1. hexagonal HfN (P6₃mc): RPBE volume of the unit cell (4 atoms) 60.56 Å³, volume per atom 15.14 Å³
2. orthorhombic CaZrO₃ (Cmcm): r2SCAN volume of the conventional unit cell 525.8 Å³, number of formula units Z 8
3. tetragonal Li₄Al₃GaSe₈ (I-4m2): HSE06 conventional cell volume 733.9 Å³, number of atoms in the cell 32
4. La2HfRh4Sn3 (P-4m2): PET-MAD-S 1.6 (machine-learned potential) unit cell volume (10 atoms) 217.7 Å³